[r2SCAN+U and HSE06] Bi2 Ni1 O6 Y1 (space group R3): static dielectric constant = 37.5
[DFT-r2SCAN] Al3 Cu1 Se5 (space group P1): static dielectric constant = 8.4
[DFT-r2SCAN] orthorhombic silver indium disulfide: static dielectric constant = 9.4
[DFT-r2SCAN] ZnSe (space group I4/m): static dielectric constant = 8.4; vs experimental value: ZnSe (F-43m): static permittivity 9.1 (clamped)
[r2SCAN, with HSE06's ε∞] Gd9 Nb1 O28 Ti6 (space group Pm): static dielectric constant = 67.1
[DFT-r2SCAN] Cd4 Na1 P3 (space group R-3m): static dielectric constant = 37.7
[DFT-r2SCAN] Mg3 Se2 Te1 (space group Imm2): static dielectric constant = 7.0
[DFT-r2SCAN] Cu1 Ge1 Rh1 S4 (space group Imma): static dielectric constant = 15.6
[DFT-r2SCAN] ordered Ga0.5Al1.5O3 (space group R-3): static dielectric constant = 10.9
[DFT-r2SCAN] barium hexafluorostannate (BaSnF6) (space group R-3): static dielectric constant = 8.6
[r2SCAN, with HSE06's ε∞] perovskite rubidium trifluoromanganate: static dielectric constant = 8.0; vs experimental value: static permittivity 8 (298 K, approximate, 100 Hz to 10 MHz, bridge method)
[DFT-r2SCAN] silver(I) periodate (AgIO4) (space group I41/a): static dielectric constant = 10.2
[r2SCAN and r2SCAN+rVV10] Ba2 Cu1 I1 O2 (space group P21/m): static dielectric constant = 8.1
[r2SCAN and r2SCAN+rVV10] ordered Cd0.5Zn0.5Se (space group I-42d): static dielectric constant = 9.7
[DFT-r2SCAN] B36 C1 Ca3 Ge9 (space group R3m): static dielectric constant = 10.9
[DFT-PBEsol] O4 Ta1 Tl1 (space group P2/c): static dielectric constant = 22.4
[DFT-PBEsol] ordered Mg0.75Hg0.25Se (space group P-43m): static dielectric constant = 9.8
[r2SCAN+U and HSE06] USiO4 (space group I41/amd): static dielectric constant = 12.9
[DFT-r2SCAN] Na2ZnSi3O8 (space group P21): static dielectric constant = 6.6
[r2SCAN and r2SCAN+rVV10] Ba1 F10 Se2 (space group C2/c): static dielectric constant = 7.6
[r2SCAN+rVV10] Sr3LaP3 (space group R3c): static dielectric constant = 22.9
[r2SCANh] Cd1 K2 Si1 Te4 (space group I-42m): static dielectric constant = 9.2
[r2SCAN+rVV10 and HSE06] C13H9MnNO5 (space group Imma) (remark: has imaginary modes): static dielectric constant = 4.0
[DFT-PBEsol] Ga1 Mg2 N4 P1 (space group Pmn21), +1.6% biaxial strain in the (001) plane: static dielectric constant = 9.7
[r2SCAN+U+rVV10 and HSE06] NH4VO(PO4)·H2O (space group P21): static dielectric constant = 6.1
[DFT-r2SCAN] Rb2ZnGeSe4 (space group I-42m), -2% biaxial strain in the (100) plane: static dielectric constant = 7.9
[r2SCAN and r2SCAN+rVV10] Al1 Cu1 Ge1 Te4 (space group I-4): static dielectric constant = 13.8
[DFT-r2SCAN] Ca3Mg2Cu2P4 (space group P-3m1): static dielectric constant = 16.2
[DFT-r2SCAN] B1 La1 S3 (space group Pna21): static dielectric constant = 14.2
[r2SCAN+U and HSE06] huntite-type erbium ferroborate (space group R32): static dielectric constant = 14.2
[DFT-PBEsol] Ga5NP4 (space group I-4): static dielectric constant = 13.5
[r2SCAN+D4] 3C-carborundum: static dielectric constant = 9.8; vs experimental value: static permittivity 9.7 (3C, 298 K)